DFT results

r²SCAN predicts that KPZn (No. 194) (calculated at 600 K) has an upper cut-off frequency enclosing 50% of the integrated spectral thermal conductivity κ(ω) for 100 nm grains of 84 cm^-1 and an upper cut-off frequency enclosing 90% of the integrated spectral thermal conductivity κ(ω) for 100 nm grains of 162 cm^-1.
r²SCAN predicts that As3Ge2Mg2P (No. 5) (calculated at 300 K) has an upper cut-off frequency enclosing 50% of the integrated spectral thermal conductivity κ(ω) for 100 nm grains of 65 cm^-1 and an upper cut-off frequency enclosing 90% of the integrated spectral thermal conductivity κ(ω) for 100 nm grains of 140 cm^-1.